Simulation summary

We ran HSE06 + SOC on holes in the valence band of monoclinic ordered RuSb₀.₅As₁.₅ (space group Pm) and found that its thermopower S with 1e+18 carriers/cm³ at 900 K is 242 uV/K, its thermopower S with 1e+19 carriers/cm³ at 900 K is 439 uV/K, its thermopower S with 1e+20 carriers/cm³ at 900 K is 287 uV/K and its thermopower S with 1e+21 carriers/cm³ at 900 K is 140 uV/K. We ran HLE17 on rhombohedral MgS₃Se₂Zn₄ (space group R3m) and found that its harmonic mean of the directional hole effective masses is 0.546 m_0. When Ni2In3 (space group P-3m1) is calculated with r2SCAN meta-GGA, the Im ε_inter at ħω = 3 eV is 13 and the Im ε_inter at ħω = 5 eV is 8.5. We ran r2SCAN meta-GGA on orthorhombic Nb₅Sb (space group Cmmm) and found that its N(E_F) with SOC is 0.79 per eV per atom. We ran r2SCAN meta-GGA on TiW2Mn (space group P4/nmm) and found that its enthalpy of formation is -0.01 eV/atom. We ran r2SCAN+U+rVV10 on Mn2V3O8 (space group C2/m) and found that its average volume per atom is 10.9 Å³/atom. When Sc2ZrZn (space group P4mm) is calculated with r2SCAN meta-GGA, the DOS at the Fermi level is 0.87 per eV per atom. We ran r2SCAN meta-GGA on Ni5PdS8 (space group F-43m) and found that its T_C is 105 K, its mean-field ordering temperature is 135 K, its Curie-Weiss temperature θ_CW is -109 K and its spin wave (SW) bandwidth W_SW is 293 meV. When the H_O defect in melt-quenched amorphous HfSiO₄ (mean over sites) is calculated with HSE06 hybrid DFT (remark: this method failed its lab check; a learned potential made the glass), the defect U_eff, charge state 0 is -0.23 eV. We ran r2SCAN+rVV10 with HSE06 band edges on N on Se's site in Ba2P2Se6 (space group P21/c) (site 4e at 0.15 0.2 0.96, in the growth that favours it most) and found that its defect formation energy with E_F halfway between the VBM and CBM is 1.82 eV. We ran HSE06 hybrid DFT on the N_O defect in hexagonal Li₂O₂ (space group P6₃/mmc) and found that its (+/0) defect level above the top of the valence band is 1.02 eV, its (+/0) defect level below the bottom of the conduction band is 3.42 eV, its (0/−) defect level above the top of the valence band is 3.24 eV and its (0/−) defect level below the bottom of the conduction band is 1.20 eV. When the (100) surface of SrCaMnO4 (space group I4mm) is calculated with r2SCAN+U, the surface energy σ is 1.27 J/m^2.